Calculated properties

Within rSCAN, La2PSe (space group P4/mmm) (remark: doubtful: it includes the strain energy of another functional's geometry) is found to have a ΔH_mix relative to LaSe (Fm-3m) and LaP (Fm-3m) of -50.72 meV per atom.